Formula, Symmetry, Method, Result
WK3OHS4, Pmn21, r2SCAN+rVV10, unit cell volume 484.6 Å³; number of formula units Z 2
Ag3Mg2O2(AsO4), Cm, r²SCAN, unit cell volume (24 atoms) 341.0 Å³; volume per atom 14.21 Å³